Computed values

With r2SCAN, we obtain for MgCuAs (P-62m) a shear modulus of elasticity of 39 GPa and a Young's modulus of 103 GPa.

With PBE, we obtain for KLiTe (P4/nmm, tetragonal) a shear modulus of elasticity of 12 GPa and a Young's modulus of 30 GPa.

Calculations on double perovskite Ba₂ZnWO₆ with r2SCAN yield a shear modulus of elasticity of 62 GPa and a Young's modulus of 162 GPa.

With r²SCAN+rVV10, we obtain for Ag2CdSnSe4 (I-4) a shear modulus of elasticity of 11 GPa and a Young's modulus of 31 GPa.